Simulation summary

Al2W3N6 (aluminum tungsten nitride) [Cm]; r²SCAN, harmonic, at constant volume; harmonic vibrational heat capacity at 298 K calculated with r2SCAN: 180 J/(mol K)